First-principles data

When Ca₅Ga₄Ge (space group P4/mmm) is calculated with LDA, the volume of the unit cell (10 atoms) is 223.2 Å³.
When YScGa₂O₆ (space group P-3) is calculated with HSE06, the unit-cell volume is 346.6 Å³, the number of atoms in the cell is 30 and the volume per atom is 11.55 Å³.
When monoclinic NiCo₂Se₄ (space group C2/m) is calculated with r2SCAN, the cell volume V (Z = 2) is 233.5 Å³ and the volume per atom is 16.68 Å³.
We ran r2SCAN+rVV10 on NaSnSbTe3 (space group C2/m) and found that its cell volume is 746.6 Å³, its number of formula units Z is 4 and its volume per atom is 31.11 Å³.
When NiAs-type TiS is calculated with vdW-DF2, the cell volume is 65.06 Å³ and the number of formula units Z is 2.
We ran BLYP on SrSnP₂O₈ (space group P-3) and found that its volume of the unit cell is 167.6 Å³ and its number of formula units Z is 1.
We ran r2SCAN on Mn5FeBi3Sb3 (space group R3) and found that its cell volume V (hexagonal axes, 36 atoms) is 809.3 Å³ and its volume per atom is 22.48 Å³.
We ran PET-MAD-S 1.6 (machine-learned potential) on Sc₂As (space group P4/nmm) and found that its volume of the unit cell is 119.8 Å³ and its number of atoms in the cell is 6.
When Hf2MoPt (space group Fm-3m) is calculated with SevenNet-l3i5 (machine-learned potential), the volume of the unit cell (16 atoms) is 288.9 Å³ and the volume per atom is 18.06 Å³.
We ran PBEsol on EuZnGe (space group P6₃/mmc) and found that its unit cell volume is 128.3 Å³ and its number of formula units Z is 2.
When 2H-NbS₂ (space group P6₃/mmc) is calculated with GFN1-xTB (tight binding) (remark: doubtful: it relaxed to a cell whose proportions differ from the given one's by over 8%), the cell volume V is 93.76 Å³ and the number of atoms in the cell is 6.
When A15 Nb₃Au is calculated with PBE, the cell volume is 143.3 Å³, the number of atoms in the cell is 8 and the volume per atom is 17.91 Å³.
When Sr4Ga3Ge (space group Pmm2) is calculated with SevenNet-0 (machine-learned potential), the cell volume (8 atoms) is 247.2 Å³.
We ran mBEEF on YAu3P (space group P4mm) (remark: doubtful: it relaxed to a cell whose proportions differ from the given one's by over 8%) and found that its unit cell volume is 94.55 Å³ and its number of formula units Z is 1.
When KLaTi₂O₆ (space group Fm-3m) is calculated with MACE-MPA-0 (machine-learned potential), the volume of the conventional unit cell is 483.5 Å³, the number of formula units Z is 4 and the volume per atom is 12.09 Å³.
When MnNi₂Pd₃ (space group P-3m1) is calculated with r2SCAN, the volume of the conventional unit cell is 163.1 Å³ and the number of formula units Z is 2.